DFT results

r2SCAN+rVV10 gives Sr4GeP4 in P42/nmc a convex hull distance ΔE_hull of 31 meV per atom, a cohesive energy per atom of 4.02 eV/atom and a calculated density of 3.73 g/cm3.